Computed values

formula, space group, method, result
AuTeO4, Cmmm, r²SCAN+rVV10, PDOS(EF) of gold 5d orbitals per eV per atom of Au 0.71; PDOS(EF) of tellurium 5s orbitals per eV per atom of Te 0.27; PDOS(EF) of tellurium 5p orbitals per eV per atom of Te 0.046; PDOS(EF) of oxygen 2p orbitals per eV per atom of O 0.23
Pt₃Sn(111) on a Mo-terminated SrMoO₃(001) substrate, -, r²SCAN+rVV10, interfacial distance 2.44 Å